Na4MnPu3Se8 (No. 166)
functional: r2SCAN+rVV10
calculated full band gap of the gapped spin channel: 2.88 eV

Cs(NO3)2 (No. 15)
functional: r²SCAN
calculated full band gap of the gapped spin channel: 4.61 eV